{"formula": "BaY2S4", "sg": "C2/m", "xc": "r²SCAN+rVV10", "net moment [μB/formula unit]": 0.00}
{"formula": "intermetallic YCdTl", "sg": "P6_3mc, hexagonal", "xc": "r2SCAN", "net moment [μB/formula unit]": 0.00}
{"formula": "LaFe2Si", "sg": "P63/mmc", "xc": "PBEsol", "remark": "another spin order may be lower", "net moment [μB/formula unit]": 2.31}
{"formula": "inverse Heusler SnRuMn2", "xc": "TM", "remark": "other calculations of this phase find no net moment", "net moment [μB/formula unit]": 7.26}
{"formula": "molybdenum nickel phosphide (Mo2Ni3P)", "sg": "R-3m, rhombohedral", "xc": "r2SCAN", "remark": "the magnetic order is undecided", "net moment [μB/formula unit]": 1.42}
{"formula": "CaIrO3", "sg": "Cmcm", "xc": "PBEsol", "remark": "doubtful", "net moment [μB/formula unit]": 0.43}
{"formula": "InBO2", "sg": "R-3m, rhombohedral", "xc": "r2SCAN", "net moment [μB/formula unit]": 0.00}
{"formula": "Cs2Ga3As5O18", "sg": "C2/c, monoclinic", "xc": "r²SCAN+rVV10", "net moment [μB/formula unit]": 0.00}
{"formula": "silver cadmium indium selenide (AgCdInSe3)", "sg": "I-42d, tetragonal", "xc": "r²SCAN+rVV10", "net moment [μB/formula unit]": 0.00}
{"formula": "SnMoN2", "sg": "P63/mmc", "xc": "r²SCAN+rVV10", "net moment [μB/formula unit]": 0.00}
{"formula": "intermetallic ScPt2Co", "sg": "P4/mmm, tetragonal", "xc": "PBEsol", "remark": "other calculations of this phase find no net moment", "net moment [μB/formula unit]": 1.57}
{"formula": "Mg9HgAl4Se16", "sg": "C2", "xc": "r2SCAN", "net moment [μB/formula unit]": 0.00}